- Sr3Fe2MoO9 (space group P-3m1): DFT (r2SCAN) Neel temperature 496 K, mean field temperature 979 K, Curie Weiss temperature -994 K, magnon bandwidth 107 meV, fastest magnon speed 39 km/s, slowest magnon speed 19 km/s
- BiAsSe2S (space group R3m): HSE06 with spin-orbit coupling share of the conduction edge's spins on one axis in HSE06 50 %, spin splitting at the conduction edge in HSE06 102 meV, band gap with spin-orbit coupling in HSE06 0.32 eV, share of the valence edge's spins on one axis in HSE06 50 %, spin splitting at the valence edge in HSE06 120 meV, linear coefficient of the valence edge's spin splitting in HSE06 1.87 eV Å
- C-type Dy2O3(110) covered by rhombohedral MgTiO3(10-14): r2SCAN+rVV10 with HSE06 band edges (remark: 4f levels left out) valence offset (film less substrate) -1.09 eV, conduction offset (film less substrate) -1.32 eV
- Ca4Mg3In2 (space group P-3m1): DFT (r2SCAN) unscreened plasma energy of free electrons 3.37 eV, least unscreened plasma energy over polarisations 3.13 eV, lowest plasmon 10.31 eV, plasmonic quality −ε1/ε2 at 633 nm 0.58, sunlight absorbed by an opaque piece 35 %, daylight through a 10 nm film 34 %
- Bi2Si3O9 (space group P63/m): DFT (r2SCAN) electron Frohlich coupling 3.08, electron polaron binding 192 meV, electron polaron mass 1.9 m_e, hole Frohlich coupling 4.40, hole polaron binding 282 meV, hole polaron mass 6.1 m_e
- Eu2(SO4)3 (space group R-3c): DFT (r2SCAN) field gradient Vzz (S) 0.45 ×10²¹ V/m², field gradient's asymmetry (S) 0.18, quadrupole coupling size (S) 0.754 MHz, highest NQR line (S) 0.379 MHz
- CaScO(BO3) (space group Pnma), free carriers (electrons): r2SCAN + SOC highest power factor over relaxation time (300 K) 6.5 ×10¹⁰ W/(m K² s), highest power factor over relaxation time (600 K) 8.1 ×10¹⁰ W/(m K² s), highest power factor over relaxation time (900 K) 8.7 ×10¹⁰ W/(m K² s)
- Au3SnBi2 (space group Cmcm): r2SCAN+rVV10 field gradient Vzz (Sn) -2.98 ×10²¹ V/m², field gradient's asymmetry (Sn) 0.92, field gradient Vzz (Bi) -8.67 ×10²¹ V/m², field gradient's asymmetry (Bi) 0.52, quadrupole coupling size (Bi) 88.4 MHz, highest NQR line (Bi) 14.4 MHz
- EuAg2Al3 (space group P6/mmm): DFT (r2SCAN) reflectance (450 nm) 53 %, reflectance (550 nm) 64 %, reflectance (633 nm) 63 %, reflectance (650 nm) 63 %
- Hf4NbC5 (space group R-3m): DFT (r2SCAN) plasma frequency 4.07 eV, rms Fermi velocity 6.09 ×10⁵ m/s, resistivity times mean free path 18.6 ×10⁻¹⁶ Ω m², lowest plasma frequency 3.68 eV, highest plasma frequency 4.25 eV, resistivity times mean free path along best axis 16.9 ×10⁻¹⁶ Ω m²
- TaV2N3 (space group P63mc): hybrid DFT (HSE06) (remark: doubtful: it includes the strain energy of another functional's geometry) energy of formation -0.82 eV/atom
- rhombohedral CaPtF6(01-12) covered by monoclinic Nb2O5(100): r2SCAN+rVV10 with HSE06 band edges valence offset (film less substrate) 0.603 eV, conduction offset (film less substrate) 0.0636 eV